DFT results

CaMg5As4 (space group P-3m1), +2% biaxial strain in the (0001) plane; LDA (remark: doubtful: the k-points may have missed a band edge, or a crossing of bands); electron effective mass: 0.39 m0
GeSiCSn (space group R3m); HSE06; min. optical phonon freq. at Γ (imag. as negative): 94.95 cm-1
orthorhombic Ca3Zn2Ga3 (space group Cmcm); r2SCAN; Ca 3d PDOS at EF (states/eV/Ca atom): 0.46; Zn 3d PDOS at EF (states/eV/Zn atom): 0.014; Ga 4s PDOS at EF (states/eV/Ga atom): 0.033; Ga 4p PDOS at EF (states/eV/Ga atom): 0.78
monoclinic NiIrGe2 (space group P21/c), 2 + 2 superlattice; PBEsol; average volume per atom: 14.3 Å^3/atom
VPtSe2Te2, isolated sheet; PBEsol (remark: doubtful); work function φ: 4.40 eV
rhombohedral K3Na3VI8 (space group R-3m); r2SCAN+U+rVV10; ΘCW: -1.2 K
tetragonal YCoSi (space group I4/mmm); r2SCAN; heat of formation: -0.67 eV atom⁻¹
Na4CP2O7·2H2O (space group P-4); r2SCAN+rVV10; principal EFG component Vzz at the C site: 6.61 ×10²¹ V/m²; C-site field-gradient asymmetry parameter: 0.30; principal EFG component Vzz at the P site: 2.46 ×10²¹ V/m²; P-site field-gradient asymmetry parameter: 0.78
Pnma SrHfO3(010) on Fm-3m MgO(100); r2SCAN+rVV10; work of separation: 2.14 J m⁻²; shortest distance across the interface: 2.10 Å; interfacial dipole shift: 0.222 eV
monoclinic Sr3Mg7In4 (space group C2/m); r2SCAN; Fermi-level density of states: 0.45 per eV per atom
FrLiCu2Cl4 (space group I222); r2SCAN+rVV10; electron effective mass mn* (density of states): 0.59 m0; conduction band effective density of states Nc at room temperature: 1.1e+19 cm⁻³; energy difference between the first and second conduction bands: 1.03 eV; mh*: 2.1 m0; density of states effective mass of holes: 2.0 m0; VB effective density of states at room temperature: 7.1e+19 cm⁻³
tetragonal AgCu2Al (space group I4/mmm); EAM (force field); average volume per atom: 14.8 Å^3/atom